Calculated properties

Q: What does HSE06, with r²SCAN's spin-orbit correction give for trigonal Te in No. 152?
A: The calculated band gap in the cell is 0.42 eV.
Measurements on it find a band gap of 0.33 eV (298 K).